DFT results

1. defect chalcopyrite ZnGa2S4 (I-4): GW (G₀W₀@r2SCAN) calculated least direct gap 3.99 eV, quasiparticle weight at valence top 0.78, quasiparticle weight at conduction bottom 0.81, calculated band gap with spin-orbit coupling 3.96 eV, calculated least direct gap with spin-orbit coupling 3.96 eV
2. LiSrLa$_{3}$MnO$_{8}$ (Amm2): r2SCAN+U mean Bader basin volume (Li) 2.7 Å³, mean Bader basin volume (Sr) 15.8 Å³, mean Bader basin volume (La) 17.9 Å³, mean Bader basin volume (Mn) 6.4 Å³, mean Bader basin volume (O) 13.0 Å³
3. Ag$_{2}$HgSiSe$_{3}$S (Cm): r2SCAN+rVV10 volume 24.2 Å³/atom
4. Li$_{8}$CoO$_{6}$ (P6$_{3}$cm): r2SCAN with spin–orbit coupling magnetic anisotropy constant 0.029 MJ/m³, magnetic anisotropy energy 0.025 meV per magnetic atom, spin magnetisation 0.42 T
5. P3121 GeO2(10-10) on Fd-3m Si(110): r2SCAN+rVV10 shortest distance across 1.65 Å
6. AuTaSe (Pnma): r2SCAN+rVV10 density 11.83 g/cm³, energy above competing phases 274 meV/atom, cohesive energy 5.20 eV/atom, states at Fermi level 0.05 per eV per atom
7. CuCr$_{4}$SnSe$_{8}$ (F$\bar{4}$3m): r2SCAN with spin–orbit coupling orbital moments (spins along a, Cu) 0.007 μB, orbital moments (spins along a, Cr) -0.005 μB
8. L12 HfPt$_{3}$ (Pm$\bar{3}$m): r²SCAN field gradient Vzz (Hf) 0.00 ×10²¹ V/m²
9. MnRh5S8 (F-43m): r²SCAN electron density of states mass 1.9 m_e, effective density of conduction states at 300 K 6.5e+19 per cm³, distance to the next conduction band of its spin 0.07 eV, distance to the conduction bottom of the other spin 0.47 eV, hole mass 1.3 m_e, hole density of states mass 2.7 m_e
10. Mo$_{5}$WCo$_{2}$ (P$\bar{4}$m2): EAM (force field) volume 15.3 Å³/atom
11. Ca$_{2}$MnZrO$_{6}$ (P2$_{1}$/c): HSE06 sizes of the largest moments within atomic spheres (Mn) 2.63 μB
12. NbW3Mo2 (Imma), (110) surface, 8.1 Å film: rev-vdW-DF2 (remark: doubtful: it includes the strain energy of another functional's geometry) surface energy 3.69 J/m2
13. TlSbTe$_{2}$(0001)/SiO$_{2}$(101) [P4$_{1}$2$_{1}$2]: r2SCAN+rVV10 with HSE06 band edges valence offset (film less substrate) 4.65 eV
14. Fe$_{7}$Ni$_{8}$Ga (I4/mmm): r²SCAN formation energy -0.13 eV/atom
15. rock-salt SrPo (1 1 0) surface, 11.9 Å thick: mTASK surface electron affinity 0.89 eV
16. zirconium ruthenium zinc boride (Zr2Ru5ZnB2) (P4/mbm): r²SCAN quadrupole coupling size (Zn) 2.91 MHz, highest NQR line (Zn) 0.873 MHz, field gradient Vzz (B) 0.20 ×10²¹ V/m², field gradient's asymmetry (B) 0.37, quadrupole coupling size (B) 0.195 MHz, highest NQR line (B) 0.099 MHz
17. Sc4TiTa3N8 (R-3m): r²SCAN unscreened plasma energy of free electrons 6.17 eV, least unscreened plasma energy over polarisations 5.02 eV, lowest plasmon 3.04 eV, width of clear window above plasmon 0.00 eV, plasmonic quality −ε1/ε2 at 633 nm 2.1, sunlight absorbed by an opaque piece 25 %
18. Ag$_{3}$IrO$_{4}$ (P4$_{1}$22): r²SCAN volume 13.5 Å³/atom
19. Hf$_{7}$TiO$_{16}$ (P1), at T = 600 K: r²SCAN lattice thermal conductivity (a) 2.8 W/(m K), lattice thermal conductivity (b) 2.8 W/(m K), lattice thermal conductivity (c) 2.5 W/(m K)
20. half-Heusler TiNiSn (F-43m), (110) surface, no spin: r²SCAN surface energy 2.03 J/m2
21. Ca$_{2}$MgZn$_{2}$ (Immm): r²SCAN states at the Fermi level per eV per atom of its element (Ca 3d) 0.54, states at the Fermi level per eV per atom of its element (Zn 3d) 0.005
22. WSe$_{2}$(0001)/AgInO$_{2}$(11$\bar{2}$0): r2SCAN+rVV10 work of separation 0.49 J/m², shortest distance across 2.91 Å, interface dipole -0.33 eV
23. Cu$_{6}$GaSi (P$\bar{6}$m2): r²SCAN interband ε2 (0.5 eV) 113, interband ε2 (0.75 eV) 43, interband ε2 (1 eV) 16, interband ε2 (1.25 eV) 8.8, interband ε2 (1.5 eV) 6.3, interband ε2 (2 eV) 4.4
24. BaSrRhH$_{5}$ (Imm2): HSE06 (remark: doubtful: the k-points may have missed a band edge, or a crossing of bands) calculated smallest direct gap 1.298 eV
25. m-HfO$_{2}$, $\mathrm{Si_{Hf}}$-$\mathrm{In_{Hf}}$ complex: HSE06 (remark: the host may rearrange around In_Hf–Si_Hf(+1); the host may rearrange around In_Hf–Si_Hf(+2)) transition level above valence band (+2/+1) 0.21 eV, transition level below conduction band (+2/+1) 5.48 eV
26. Fe$_{2}$Zn (I4/mmm): r2SCAN+rVV10 volume 12.2 Å³/atom
27. K$_{6}$InTe$_{4}$Cl (P6$_{3}$mc): r2SCAN+rVV10 bulk over shear modulus 1.64, longitudinal sound speed 2.96 km/s, transverse sound speed 1.72 km/s, mean sound speed 1.90 km/s, Debye temperature 171 K, minimum lattice thermal conductivity 0.32 W/(m K)
28. SrSn$_{2}$Te$_{3}$ (Immm): r2SCAN+rVV10 bulk over shear modulus 1.98, longitudinal sound speed 3.49 km/s, transverse sound speed 1.91 km/s, mean sound speed 2.13 km/s, Debye temperature 196 K, minimum lattice thermal conductivity 0.39 W/(m K)
29. ZnO, Ti migration by the vacancy mechanism, wurtzite, on Zn's site, paired with a vacancy of Zn, charge 0: HSE06 (remark: this method missed its lab check) migration barrier (within the (0 0 1) plane) 1.58 eV
30. SiO2 (Cmc21): r²SCAN (remark: signs depend on the cell's orientation) ions' part of the Pockels coefficient (r13) -0.06 pm/V, ions' part of the Pockels coefficient (r42) -0.04 pm/V, ions' part of the Pockels coefficient (r33) 0.04 pm/V, ions' part of the Pockels coefficient (r51) -0.03 pm/V, ions' part of the Pockels coefficient (r23) -0.12 pm/V
31. LiErP$_{4}$O$_{12}$ (C2/c): r²SCAN elastic constant (C44) 23.2 GPa, elastic constant (C55) 42.1 GPa, elastic constant (C66) 37.2 GPa, elastic constant (C15) 13.7 GPa, elastic constant (C25) -1.9 GPa, elastic constant (C35) 14.1 GPa
32. Li$_{3}$Au$_{3}$Sn$_{2}$ (R3m): r²SCAN magnetic moment 0.00 μB/atom